Calculated properties

NaLiZnSiSe4 in Pc; HSE06; conventional cell volume: 400.9 Å³; number of formula units Z: 2
Nb8Fe in R-3, No. 148; r2SCAN+rVV10; conventional cell volume (hexagonal axes): 462.5 Å³; number of atoms in the cell: 27; volume per atom: 17.13 Å³
In3Al2As4Sb in R3m, No. 160; HSE03; conventional cell volume (hexagonal axes): 824.9 Å³; number of formula units Z: 3
C16H10CrO6S in P2_1/m, No. 11; r2SCAN+rVV10; conventional cell volume (68 atoms): 785.4 Å³
V2WO8 in P2, No. 3; LAK; conventional cell volume (Z = 1): 144.5 Å³
YIn2Cu3O6 in C2/m, No. 12; MACE-MPA-0+D3(BJ) (machine-learned potential); conventional cell volume: 350.7 Å³; number of formula units Z: 2
fcc scandium; revPBE; conventional cell volume (4 atoms): 101.6 Å³
ScAlN2 in R-3m, No. 166; PBEsol; conventional cell volume (hexagonal axes, 12 atoms): 116.8 Å³
ZnHfO3 in R3c, No. 161; SCAN+rVV10; conventional cell volume (hexagonal axes, Z = 6): 339.3 Å³; volume per atom: 11.31 Å³
YFeIrSi2 in I-4m2, No. 119; HISS+SOC; conventional cell volume (10 atoms): 154.1 Å³
Fe4Pt3CuNi in Cm, No. 8; PET-OMat-S (machine-learned potential); conventional cell volume (Z = 2): 237.5 Å³
Mg2LuAg in F-43m, No. 216; PBEsol; conventional cell volume (16 atoms): 332.6 Å³; volume per atom: 20.79 Å³
HfNb2CrC4 in C2/m, No. 12; r2SCAN; conventional cell volume (16 atoms): 178.3 Å³
NbO2 (niobium(IV) oxide) in P2_1/c, No. 14; r2SCAN; conventional cell volume (Z = 4): 140.6 Å³; volume per atom: 11.72 Å³
Na3GeO3 in R-3; r2SCAN; conventional cell volume (hexagonal axes): 611.1 Å³; number of atoms in the cell: 42; volume per atom: 14.55 Å³
Zr2Sn3S10 in P-3m1, No. 164; HSE06+D3(BJ); conventional cell volume: 323.5 Å³; number of atoms in the cell: 15; volume per atom: 21.57 Å³